{"formula": "Hf4N", "sg": "Cmce, orthorhombic", "case": "at 7.5 GPa", "xc": "r2SCAN meta-GGA", "density of states within about 0.2 eV of the Fermi energy [states/eV per atom]": 0.496}
{"formula": "brownmillerite Sr2In2O5", "sg": "Ima2", "xc": "HSE06 hybrid DFT", "calculated bandgap [eV]": 2.32}
{"formula": "double perovskite strontium yttrium ruthenate", "xc": "r2SCAN meta-GGA", "remark": "without LO-TO splitting", "highest optical phonon frequency at Γ [1/cm]": 758}
{"formula": "R-3m TlErS2(0001) on Pmn21 Ag3AsS4(010)", "xc": "r2SCAN+rVV10", "work of separation per unit area [J/m^2]": 0.362, "shortest interatomic distance across the interface [angstrom]": 2.94, "interface dipole Δ [eV]": -0.844}
{"formula": "Ba2SnGeSe5", "sg": "Cmc21, orthorhombic", "xc": "r2SCAN+rVV10", "remark": "metallic, and in good metals electrons carry most of the heat", "B/G ratio": 2.14, "longitudinal elastic wave velocity (vl) [km s⁻¹]": 3.34, "shear-wave speed cs [km s⁻¹]": 1.79, "vm [km s⁻¹]": 2.00, "Debye temperature TD [K]": 193, "theoretical minimum κL [W/mK]": 0.40}
{"formula": "ZnGa2S4", "sg": "P-42m", "case": "holes", "xc": "r2SCAN+SOC", "Seebeck coefficient α for a doping density of 1e+18/cm³ at 600 K [μV/K]": 748, "Seebeck coefficient α for a doping density of 1e+19/cm³ at 600 K [μV/K]": 550, "Seebeck coefficient α for a doping density of 1e+20/cm³ at 600 K [μV/K]": 354, "Seebeck coefficient α for a doping density of 1e+21/cm³ at 600 K [μV/K]": 176}
{"formula": "tetragonal PbVO3", "xc": "r2SCAN meta-GGA", "net spin moment [μ_B/atom]": 0.00}
{"formula": "C16H22O2", "sg": "P-1, triclinic", "xc": "r2SCAN+rVV10", "bulk modulus B0 [GPa]": 11}
{"formula": "TiMnCoGe", "sg": "F-43m", "xc": "r2SCAN meta-GGA", "cell parameter a [angstrom]": 5.768, "mass density [g cm⁻³]": 8.110, "mean nearest-neighbour distance [angstrom]": 2.498}
{"formula": "MgCoGe", "sg": "Pnma, orthorhombic", "xc": "r2SCAN meta-GGA", "average Mg Bader charge [e]": 1.61, "average Co Bader charge [e]": -0.59, "average Ge Bader charge [e]": -1.02}
{"formula": "Ba7Sr8CrO16", "sg": "C2/m, monoclinic", "xc": "r2SCAN0", "remark": "the magnetic order is undecided", "net spin moment [μ_B/atom]": 0.12}
{"formula": "Ti5Ga3Al", "sg": "P63/mcm", "case": "Ti migration by the interstitial mechanism, path: the easiest that leads in all three directions", "xc": "r2SCAN on a learned potential's paths", "3D migration barrier [eV]": 0.47}